Q: What does r2SCAN+rVV10 give for TaVH₂Se₄ (P6̄m2)?
A: The cell volume V is 128.6 Å³ and the number of formula units Z is 1.

Task: estimate the r²SCAN result for LiCuAl₂Se₄ (I4̄).
Answer: cell volume V (16 atoms) 356.0 Å³

Task: estimate the r²SCAN result for Y2Ir2Ge (Immm).
Answer: cell volume V 200.3 Å³, number of atoms in the cell 10 and volume per atom 20.03 Å³

Task: estimate the r²SCAN result for Ca₃Pd₂Ge₃ (Cmcm).
Answer: cell volume V 676.2 Å³, number of atoms in the cell 32 and volume per atom 21.13 Å³

Task: estimate the MS-PBEl result for AgScSe₂ (I4̄2d).
Answer: cell volume V 451.0 Å³ and number of atoms in the cell 16

Task: estimate the r²SCAN result for Cu₂Al₃ (P3̄m1).
Answer: cell volume V (Z = 1) 72.70 Å³ and volume per atom 14.54 Å³

Q: What does PET-MAD-S 1.6 (machine-learned potential) give for Ga₂Al₃P₅ (I4̄m2)?
A: The cell volume V is 408.2 Å³ and the number of formula units Z is 2.

Task: estimate the r2SCAN+rVV10 result for CsBi11Fe12MoO38 (Imm2).
Answer: cell volume V 1927 Å³, number of formula units Z 2 and volume per atom 15.29 Å³